Formula; Space group; Theory; Remark; PbHfSe3–PbTiSe3 mixing energy (P-1 endmembers as reference) [meV atom⁻¹]
ordered PbHf0.5Ti0.5Se3; P-1; DFT-HSE06; doubtful: the cell and its end members may not have kept one structure; 3.112